First-principles data

PBEsol run on tetragonal Hf1 Y1 Zr2 (P4/mmm) finished: cell volume V (Z = 1) = 94.45 Å³
MACE-MPA-0 (machine-learned potential) run on rhombohedral Ga1 N1 Zr6 (R-3) finished: cell volume V (hexagonal axes) = 469.6 Å³, number of formula units Z = 3
r2SCAN run on cubic Ga1 O6 Sc3 (Ia-3) finished: unit-cell volume = 912.8 Å³, number of formula units Z = 8
PBE run on tetragonal Al1 As4 Ga3 (P-4m2) finished: cell volume = 189.5 Å³, number of formula units Z = 1, volume per atom = 23.69 Å³
r²SCAN+rVV10 run on Rb2TeF6 (Fm-3m) finished: cell volume V = 664.9 Å³, number of atoms in the cell = 36
MACE-MPA-0+D3(BJ) (machine-learned potential) run on In3Ga2As5 (Cm) finished: unit-cell volume = 527.0 Å³, number of atoms in the cell = 20, volume per atom = 26.35 Å³
PET-MAD-S 1.6 (machine-learned potential) run on orthorhombic Ge1 Hg2 Te4 (Fmm2) finished: unit-cell volume (Z = 4) = 989.6 Å³, volume per atom = 35.34 Å³
SevenNet-0 (machine-learned potential) run on monoclinic Mo8 Nb1 W2 (C2/m) finished: unit-cell volume (22 atoms) = 356.8 Å³, volume per atom = 16.22 Å³